Simulation summary

compound & symmetry & system & method & result & experiment \\
\hline
trigonal HgZn3Se4 & P3m1 & (11-20) slab, 6.1 Å slab & HISS & surface IP 6.63 eV & - \\
CoIr2 & P-3m1 & - & DFT-r2SCAN & G-modulus 178 GPa; Young's modulus of elasticity 449 GPa; Poisson ratio 0.26; density ρ 18.5 g/cm^3; hydrostatic bulk modulus 312 GPa; AU 0.58 & - \\
Ba3Al5 & P63/mmc & - & DFT-r2SCAN & compression modulus 36 GPa & - \\
Cu2HgSiSe4(110) grown on CaCrO4(110) & - & - & r2SCAN+rVV10 & work of separation 0.400 J/m^2; smallest cross-interface atomic separation 1.99 angstrom; interfacial dipole -0.659 eV & - \\
monoclinic Sc4SbPSe2 & P2/m & - & DFT-r2SCAN & perceptual lightness L* 64; a* value 0.00; CIELAB b* (+ yellow, − blue) 0.00; chroma (C*ab) 0.00 & - \\
Li2CaCeS4 & P2/m & - & DFT-HSE06 & calculated Eg 2.07 eV & - \\
orthorhombic KEuPO4 & Pnma & - & DFT-r2SCAN & band gap pressure coefficient 15.1 meV/GPa; calculated V(dE_g/dV) -1.06 eV; calculated hydrostatic deformation potential of the lowest direct gap (dE/d ln V) -1.06 eV; volume scaling exponent of the magnetic moment 0.01; hydrostatic bulk modulus 70.2 GPa & - \\
AlP & P63mc & temperature: 300 & r2SCAN+rVV10 & largest eigenvalue of κ_lat (r2SCAN, phonon BTE, T = 300 K) 90.65 W/m·K; mean κ_lat at room temperature with no phonon–isotope scattering (r2SCAN phonon BTE) 85.84 W/m·K; four-phonon scattering fraction for heat-carrying modes at room temperature from the Boltzmann transport equation with r2SCAN 8.0 %; κ-weighted median phonon MFP (r2SCAN, BTE, 300 K) 234.0 nm; r2SCAN-BTE κl ∥ a at room temperature 90.65 W/m·K; component of the lattice thermal conductivity tensor along b at room temperature (DFT-r2SCAN, BTE) 90.65 W/m·K & AlP (sphalerite, F-43m): thermal conductivity 92 W/(m K) (300 K) \\